Calculated properties

formula & space group & functional & remark & result \\
\hline
rubidium & I4/mmm & AM05 & doubtful & cell volume 146.0 Å³; number of atoms in the cell 2; volume per atom 72.98 Å³ \\
In5As3Se3 & Cm & r²SCAN+rVV10 & - & cell volume 630.1 Å³; number of formula units Z 2; volume per atom 28.64 Å³ \\
sodium lithium gallium carbide Na3LiGa4C4 & P-6m2 & MS2 & - & cell volume (12 atoms) 180.8 Å³ \\
tantalum niobium chromium nitride TaNb2CrN4 & R3m & PBEsol & - & cell volume (hexagonal axes, Z = 3) 242.1 Å³ \\
yttrium iridium boride YIr3B2 & P6/mmm & AM05+U & - & cell volume 78.91 Å³; number of atoms in the cell 6; volume per atom 13.15 Å³ \\
Cd2MgSSe2 & P3m1 & r²SCAN & - & cell volume (6 atoms) 160.6 Å³; volume per atom 26.76 Å³ \\
strontium orthoplumbate & I4/mmm & HSE06 & - & cell volume (Z = 2) 226.1 Å³ \\
monoclinic nickel diphosphide & C2/c & HSE06 & - & cell volume (Z = 4) 176.0 Å³ \\
cerium titanium germanide CeTiGe & I4/mmm & r²SCAN & - & cell volume 274.8 Å³; number of formula units Z 4; volume per atom 22.90 Å³ \\
Ca-Y compound CaY4 & I4/m & r²SCAN & - & cell volume 350.6 Å³; number of atoms in the cell 10 \\
lanthanum yttrium antimonide La2YSb2 & P4/mbm & r²SCAN & - & cell volume 319.3 Å³; number of formula units Z 2 \\
TiBr2Cl & Amm2 & HSE06+D3 & - & cell volume 454.4 Å³; number of atoms in the cell 16; volume per atom 28.40 Å³ \\